Computed values

| Formula | Symmetry | Method | Remark | Result |
|---|---|---|---|---|
| Sn2TiO4 | P42/mbc | r2SCAN meta-GGA | - | mean electron effective mass 1.36 m_e |
| glassy Ge<sub>34</sub>As<sub>32</sub>Te<sub>34</sub> (at.%) | - | r2SCAN meta-GGA | a learned potential made the glass | static dielectric constant 20.179 |
| NaPb<sub>2</sub>MnBr<sub>8</sub> | P2/m | r2SCAN+U+rVV10 | - | magnetisation 0.13 T; spin polarisation at Fermi level 64 % |
| Ta<sub>3</sub>Al<sub>5</sub> | Cmmm | GAM | without LO-TO splitting | highest zone-center phonon frequency 377 cm-1 |
| PaTiBr<sub>6</sub> | C2/m | r2SCAN+U+rVV10 shifted to the HSE06 gap | - | theoretical onset above band gap 0.57 eV; onset of direct absorption at 10 per μm 3.01 eV; direct absorption at 589 nm 0.00 per μm; efficiency of an ideal solar cell 0.5 μm thick by direct absorption 6.0 % |
| Au(001) on O-ended PtCoO2(0001) (delafossite structure) | - | r2SCAN+rVV10 | - | work of separation 1.94 J/m²; work of adhesion (at most twice the metal's surface energy) 1.94 J/m²; contact angle 67 degrees; spacing 2.16 Å |
| BaW<sub>2</sub>TeO<sub>9</sub> | P2<sub>1</sub> | r2SCAN meta-GGA | - | nearest neighbours (W–O) 1.74 Å; nearest neighbours (Te–O) 1.88 Å; nearest neighbours (Ba–O) 2.72 Å |
| Nb4SnGeC2 | P-6m2 | r2SCAN meta-GGA | - | elastic constant (C11) 269 GPa; elastic constant (C12) 111 GPa; elastic constant (C13) 160 GPa; elastic constant (C33) 270 GPa; elastic constant (C44) 128 GPa |